Computed values

* titanium vanadium carbide (TiVC₂) (R3̄m): PBEsol with the coupling to phonons γ 5.30 mJ/(mol K²)
* PdAg3 (I4/mmm): PBEsol with the coupling to phonons γ 3.24 mJ/(mol K²)
* intermetallic ThAg₂ (P6/mmm): PBEsol with the coupling to phonons γ 4.34 mJ/(mol K²)
* LiRh6Si4 (P-6m2): PBEsol with the coupling to phonons γ 14.31 mJ/(mol K²)
* intermetallic LiAl₂ (I4/mmm): PBEsol with the coupling to phonons γ 3.49 mJ/(mol K²)
* Ti3TaIn2C2 (P3m1): PBEsol with the coupling to phonons γ 6.74 mJ/(mol K²)
* titanium tantalum germanide (Ti₂TaGe) (P4/mmm): PBEsol with the coupling to phonons γ 11.93 mJ/(mol K²)
* TiZn7 (Fm-3m): PBEsol with the coupling to phonons γ 18.63 mJ/(mol K²)
* Ti2RuRh (Fm-3m): PBEsol with the coupling to phonons γ 14.11 mJ/(mol K²)
* Zn3Al (Pm-3m): PBEsol with the coupling to phonons γ 4.17 mJ/(mol K²)
* titanium niobium carbide (TiNbC₂) (P6₃/mmc): PBEsol with the coupling to phonons γ 9.73 mJ/(mol K²)
* barium carbide (BaC) (C2/m): PBEsol with the coupling to phonons γ 3.64 mJ/(mol K²)
* intermetallic TiMo (Fd3̄m): PBEsol with the coupling to phonons γ 14.94 mJ/(mol K²)
* CaY₂SbPo₂ (P3̄m1): PBEsol with the coupling to phonons γ 4.61 mJ/(mol K²)
* intermetallic TaNb₃ (Fm3̄m): PBEsol with the coupling to phonons γ 28.13 mJ/(mol K²)
* intermetallic LaPb₂ (Cmmm): PBEsol with the coupling to phonons γ 5.56 mJ/(mol K²)